{"compound": "Ti2Ag", "space_group": "I4/mmm", "method": "EAM (force field)", "cell volume V [Å³]": 107.4, "number of atoms in the cell": 6}